Simulation summary

formula & case & method & remark & result \\
\hline
amorphous La2Si2O7 & interstitial K & HSE06 hybrid DFT & this method failed its lab check; a learned potential made the glass; the carrier often lies away from the defect & standard deviation over sites of the +1/0 transition level above the valence band edge 0.29 eV \\
amorphous O$_{66.67}$Te$_{33.33}$ & H substitutional on O (H$_{O}$) & HSE06 hybrid DFT & this method failed its lab check; a learned potential made the glass & standard deviation over sites of the +1/0 transition level above the valence band edge 0.23 eV; standard deviation over sites of the 0/-1 transition level above the valence band edge 0.52 eV; standard deviation over sites of the +1/-1 transition level above the valence band edge 0.31 eV \\
amorphous Hf$_{16.67}$O$_{66.67}$Si$_{16.67}$ & S substitutional on Hf (S$_{Hf}$) & HSE06 hybrid DFT & this method failed its lab check; a learned potential made the glass & standard deviation over sites of the +2/+1 transition level above the valence band edge 1.42 eV; standard deviation over sites of the +1/0 transition level above the valence band edge 0.23 eV; standard deviation over sites of the 0/-1 transition level above the valence band edge 0.45 eV; standard deviation over sites of the +2/0 transition level above the valence band edge 0.75 eV \\
amorphous N$_{40}$O$_{20}$Si$_{40}$ & B substitutional on Si (B$_{Si}$) & HSE06 hybrid DFT & this method failed its lab check in oxides; a learned potential made the glass; the carrier often lies away from the defect & standard deviation over sites of the 0/-1 transition level above the valence band edge 0.43 eV \\
amorphous O$_{60}$Y$_{40}$ & La substitutional on Y (La$_{Y}$) & HSE06 hybrid DFT & this method failed its lab check; a learned potential made the glass; the carrier often lies away from the defect & standard deviation over sites of the +1/0 transition level above the valence band edge 0.21 eV; standard deviation over sites of the 0/-1 transition level above the valence band edge 0.14 eV \\
amorphous Al$_{25}$Hf$_{12.5}$O$_{62.5}$ & O self-interstitial (O$_{i}$) & HSE06 hybrid DFT & this method failed its lab check; a learned potential made the glass; the carrier often lies away from the defect & standard deviation over sites of the +1/0 transition level above the valence band edge 0.31 eV \\
amorphous SrTiO3 & C on O's site & HSE06 hybrid DFT & this method failed its lab check; a learned potential made the glass & standard deviation over sites of the +2/+1 transition level above the valence band edge 0.23 eV; standard deviation over sites of the +1/0 transition level above the valence band edge 0.16 eV; standard deviation over sites of the 0/-1 transition level above the valence band edge 0.34 eV; standard deviation over sites of the -1/-2 transition level above the valence band edge 0.17 eV; standard deviation over sites of the +1/-1 transition level above the valence band edge 0.15 eV; standard deviation over sites of the 0/-2 transition level above the valence band edge 0.20 eV \\
amorphous Nb$_{28.57}$O$_{71.43}$ & Ag interstitial (Ag$_{i}$) & HSE06 hybrid DFT & this method failed its lab check; a learned potential made the glass; the carrier often lies away from the defect & standard deviation over sites of the +1/0 transition level above the valence band edge 0.08 eV; standard deviation over sites of the 0/-1 transition level above the valence band edge 0.10 eV; standard deviation over sites of the +1/-1 transition level above the valence band edge 0.09 eV \\
amorphous Ga$_{40}$O$_{60}$ & Ti substitutional on Ga (Ti$_{Ga}$) & HSE06 hybrid DFT & this method failed its lab check; a learned potential made the glass; often metastable & standard deviation over sites of the +1/0 transition level above the valence band edge 0.17 eV \\
amorphous Ge$_{33.33}$O$_{66.67}$ & Al substitutional on Ge (Al$_{Ge}$) & HSE06 hybrid DFT & this method failed its lab check; a learned potential made the glass & standard deviation over sites of the 0/-1 transition level above the valence band edge 0.17 eV \\